crystal	space group	case	functional	remark	result
PrHo3S6	P21/m	-	r²SCAN	-	average Pr vibrational frequency ω_av 112 1/cm; average Ho vibrational frequency ω_av 106 1/cm; average S vibrational frequency ω_av 236 1/cm
ZrTiAu₂Al₂	C2/m	-	HSE06	-	average DOS within approximately ±0.4 eV of the Fermi level 0.565 states/eV per atom; max. Γ phonon freq. (computed cell) 342.3 1/cm
Ca₂Rh₅ZnP₂	P4/mbm	-	r²SCAN	-	theoretical energy gap 0.0 eV
Sb2Te2S	R-3m	at 300 K	r2SCAN+rVV10	-	median free path of the heat carriers 16 nm; thermal-conductivity-weighted median phonon group velocity 1.6 km/s; median τ of heat-carrying phonons 11 ps
amorphous Ni69Si19Mg12	-	-	r²SCAN	a learned potential made the glass; not converged	absolute Seebeck coefficient at 300 K -3.3 μV/K
InAlSi2Se4S2	P1	-	HSE06	-	theoretical minimum direct energy gap 3.40 eV
AgBS₂	C2/c	(11-1) slab, top layer S, then B	r2SCAN+rVV10	-	directionally averaged tensile surface stress 0.1 N/m
V₅Mn	C2/m	-	r²SCAN	-	free-carrier plasma frequency 4.81 eV; square root of the mean-square Fermi velocity 3.33 ×10⁵ m/s; figure of merit ρ_0λ 7.79 ×10⁻¹⁶ Ω m²; smallest principal plasma frequency 3.82 eV; maximum Drude plasma frequency 6.01 eV; best-axis ρλ 4.89 ×10⁻¹⁶ Ω m²
Bi₁₃O₂₀	I23	(100) slab, top layer 2 O, then 4 Bi, from the bulk band edges	HSE06	-	E_vac − E_VBM 5.4 eV
Ba7LaTa15TcO48	P3	-	PBE0	-	theoretical density 7.01 g/cc; energy above the convex hull of competing phases 13 meV/atom
Zr₅Ge₃	I4/mcm	-	r²SCAN	-	Fermi-level density of states 0.89 per eV per atom
Ba₆PSe₄	Cmcm	-	r2SCAN+rVV10	-	average Ba Bader charge 1.30 e; average P Bader charge -1.96 e; average Se Bader charge -1.46 e
a-(La₂O₃)₀.₃₈₉(SrO)₀.₂₆₄(ZrO₂)₀.₂₃₆(TiO₂)₀.₁₁₁	-	-	r2SCAN+rVV10	a learned potential made the glass	average BEC of La 4.06 e; average BEC of O -2.55 e; average BEC of Sr 2.53 e; average BEC of Ti 4.10 e; average BEC of Zr 4.77 e
TlGa(SeO4)2	C2/m	-	r²SCAN	-	principal EFG component V_zz at the Tl site -6.67 ×10²¹ V/m²; (V_xx − V_yy)/V_zz at the Tl site 0.46; principal EFG component V_zz at the Ga site 1.54 ×10²¹ V/m²; (V_xx − V_yy)/V_zz at the Ga site 0.97; magnitude of C_Q(Ga) 6.35 MHz; frequency of the uppermost Ga NQR line 3.64 MHz
Tl2Ca2USe6	C2/m	-	r2SCAN+rVV10	-	electron effective mass m_n* (density of states) 25 m_e; N_C (300 K) 3.2e+21 per cm³; E_CB2 − E_CB1 0.21 eV; hole effective mass 1.5 m_e; m_dh* 4.3 m_e; hole effective density of states (Nv) at 300 K 2.3e+20 per cm³
InSnBi	R3m	-	r2SCAN+rVV10	-	magnetization M 0.0 Bohr magnetons per atom
SrMgPt	Pnma	-	r²SCAN	-	principal EFG component V_zz at the Sr site 3.23 ×10²¹ V/m²; (V_xx − V_yy)/V_zz at the Sr site 0.27; magnitude of C_Q(Sr) 23.9 MHz; frequency of the uppermost Sr NQR line 3.95 MHz; principal EFG component V_zz at the Mg site 0.08 ×10²¹ V/m²
EuI2	Pnma	-	r2SCAN+rVV10	-	distance between the nearest europium and iodine atoms 3.26 Å
BaVTeO₆	P-31c	at T = 300 K	r²SCAN	-	upper cut-off frequency enclosing 50% of the integrated spectral thermal conductivity κ(ω) 56 1/cm; upper cut-off frequency enclosing 90% of the integrated spectral thermal conductivity κ(ω) 175 1/cm
pyrite-type PtBi2	Pa-3	-	Ziman's formula (on r2SCAN's electron-phonon coupling, with PBEsol's spin-orbit correction)	-	relative increase in electron-phonon resistivity with temperature at 300 K in r²SCAN (spin-orbit correction included, if any) 0.343 % per K
LaAuPb	P6₃/mmc	-	r²SCAN	-	bulk resistivity times mean free path along the axis where the product is largest 142 ×10⁻¹⁶ Ω m²
rhombohedral InGaZnO₄(11-20) on top of orthorhombic InS(010)	-	-	r2SCAN+rVV10	-	work of separation W_sep 1.51 J/m^2; minimum interfacial distance 2.19 Å; interface dipole barrier -2.08 eV
amorphous Ca₇₀Ti₃₀ alloy	-	-	r²SCAN	a learned potential made the glass; the alloy has partly unmixed	harmonic vibrational heat capacity per unit mass at 500 K 0.579 J/(g K); harmonic vibrational heat capacity per unit mass at 600 K 0.582 J/(g K)
Y₂MnRu₂	Immm	-	r²SCAN	-	elastic stiffness constant C44 28.0 GPa; elastic stiffness constant C55 43.8 GPa; elastic stiffness constant C66 40.6 GPa